Simulation summary

[r2SCAN + spin-orbit coupling] spinel Sc₂MgSe₄, hole carriers: Seebeck coefficient at 600 K (doping 1e+18 per cm³) = 606 μV/K, Seebeck coefficient at 600 K (doping 1e+19 per cm³) = 408 μV/K, Seebeck coefficient at 600 K (doping 1e+20 per cm³) = 219 μV/K, Seebeck coefficient at 600 K (doping 1e+21 per cm³) = 79 μV/K
[r2SCAN+rVV10] AuRb₆I₃Br₂ (C2/m): highest phonon frequency = 114 cm-1, highest longitudinal phonon frequency at gamma = 114 cm-1, mean phonon frequency = 64 cm-1, Debye temperature of the mean phonon frequency = 124 K, widest phonon gap = 0 cm-1, zero point energy = 12.0 meV/atom
[r2SCAN+rVV10 with HSE06 band edges] α-SeO₂(100) contacted by hexagonal Re(10-11) (remark: this method failed a lab check: a barrier's change between two metals on one substrate): electron barrier = 1.98 eV, hole barrier = 3.03 eV
[r²SCAN] intermetallic Sc₂TiZn₆ (P6/mmm) (remark: metallic, and in good metals electrons carry most of the heat): bulk over shear modulus = 1.44, longitudinal sound speed = 5.46 km/s, transverse sound speed = 3.28 km/s, mean sound speed = 3.63 km/s, Debye temperature = 425 K, minimum lattice thermal conductivity = 1.0 W/(m K)
[r2SCAN+U] cesium calcium uranium oxide (Cs₂CaU₂O₇) (I4/mmm): electron mass (in the ab plane) = 3.5 m_e
[SevenNet-0 (machine-learned potential)] iridium germanide (Ir₃Ge) (I4/mcm): formation energy = -0.06 eV per atom
[r²SCAN] CuCe₃GeS₇ (P6₃): volume = 22.4 Å³ per atom
[r²SCAN] sodium americium fluoride (Na₂AmF₆) (P-1): sizes of spin moments (with spin-orbit coupling, Am) = 4.34 μB, net spin moment (with spin-orbit coupling) = 4.82 μB per formula unit
[HSE06 + spin-orbit coupling] GaAs₀.₃₇₅Sb₀.₆₂₅/Ge₀.₉₆₈₇₅Sn₀.₀₃₁₂₅ heterojunction (substrate: GaAs₀.₆₈₇₅Sb₀.₃₁₂₅(110)): hole barrier from the first layer into the second = -0.059 eV, theoretical first layer's gap = 0.701 eV, theoretical second layer's gap = 0.137 eV
[r²SCAN] KSeF₆ (R-3m): distance to the next valence band of its spin = 0.00 eV
[r2SCAN+rVV10] silver mercury indium telluride (AgHg₂InTe₄) (I-42m): energy above hull = 1 meV/atom, cohesive energy = 2.41 eV/atom, density = 6.91 g/cm³, formation energy with spin-orbit coupling = -0.249 eV/atom
[r²SCAN] intermetallic Ca₈Au₂Bi (C2/m) (remark: elastically unstable): density = 4.27 g/cm³
[r2SCAN+rVV10] P-4m2 InGaAs2(100) [zincblende (110)] on R-3m Ba2NF(10-14): work of separation = 0.84 J/m², shortest distance across = 2.17 Å, interface dipole = 2.53 eV
[GGA-PBEsol] GaLiRbCsH₆ (P3m1) (remark: without LO-TO splitting): highest zone-center phonon frequency = 1403 cm⁻¹
[TASK] ZnRuK₂C₆N₆ (Fm-3m): mean electron effective mass = 1.39 electron masses
[r²SCAN] intermetallic ZrV₂Mn₃ (P4/mmm): volume = 15.3 Å³ per atom
[r2SCAN+U] zinc cobalt aluminum oxide (Zn₃CoAl₈O₁₆) (P-4m2), T/K = 300: lattice thermal conductivity = 28 W/(m K), isotopically pure lattice thermal conductivity = 28 W/(m K), lattice thermal conductivity in 100 nm grains = 14 W/(m K), lattice thermal diffusivity = 9.3 mm²/s, isochoric heat capacity = 2.97 MJ/(m³ K), heat capacity weighted anharmonic linewidth percent of frequency = 0.79
[r²SCAN] LaNi4Si (Cmmm): rms displacement along one axis at 298 K (La) = 0.079 Å, rms displacement along one axis at 298 K (Ni) = 0.081 Å, rms displacement along one axis at 298 K (Si) = 0.074 Å
[HSE06 with r2SCAN's spin-orbit shift] Sb₂Te₂Se/In2Se3-tet bilayer: theoretical lower sheet's gap = 1.50 eV, theoretical upper sheet's gap = 0.762 eV
[r2SCAN+rVV10] K5CuSb2 (R-3m): highest phonon frequency = 255 cm-1, highest longitudinal phonon frequency at gamma = 255 cm-1, mean phonon frequency = 96 cm-1, Debye temperature of the mean phonon frequency = 184 K, widest phonon gap = 94 cm-1, zero point energy = 17.8 meV/atom
[PET-OMat-S (machine-learned potential)] KHI₂ (I4/mcm), +3% (001) biaxial strain, out-of-plane dimension fixed: lowest optical phonon at the zone centre (negative if imaginary) = 29.66 cm⁻¹
[linear response in r2SCAN] intermetallic Mo₂Tc (P-3m1): electron-phonon coupling λ = 1.63
[r2SCAN+U] strontium cobalt niobium oxide (SrCoNbO₅) (C2/c): field gradient Vzz (Sr) = 10.9 ×10²¹ V/m², field gradient's asymmetry (Sr) = 0.08, quadrupole coupling size (Sr) = 80.3 MHz, highest NQR line (Sr) = 13.4 MHz, field gradient Vzz (Co) = -14.6 ×10²¹ V/m², field gradient's asymmetry (Co) = 0.38
[r2SCAN with HSE06 band edges] zinc tungsten oxide (Zn₂WO₄) (C2/c), substitutional Cl on the O site (Cl_O), Wyckoff position 8f (0.15, 0.29, 0.68), at the chemical potential limit most favorable to the defect (remark: further charges may be stable): formation energy with Fermi level in mid gap = 1.66 eV